Calculated properties

Ca2Ni [C2/m]; r2SCAN+rVV10; layer thickness between outermost atomic planes: 4.60 Å; bulk layer spacing d: 7.27 Å; shortest interlayer contact distance d_min: 3.93 Å